{"formula": "C21H30AgF6Sb", "sg": "R3, rhombohedral", "xc": "r²SCAN+rVV10", "density [g/cm³]": 2.04}
{"formula": "Cs3Rb2NaBr6", "sg": "C2/m, monoclinic", "xc": "r²SCAN+rVV10", "distance to the next valence band [eV]": 0.00}
{"formula": "LiVTiSe4(010) slab", "sg": "Cm, monoclinic", "case": "film thickness 8.7 Å", "xc": "r²SCAN", "remark": "doubtful", "surface ionization energy [eV]": 5.32}
{"formula": "Ti4AuAlC2", "sg": "P-6m2", "xc": "r²SCAN", "resistivity times mean free path along worst axis [×10⁻¹⁶ Ω m²]": 24.3, "spin polarisation of current [%]": 6}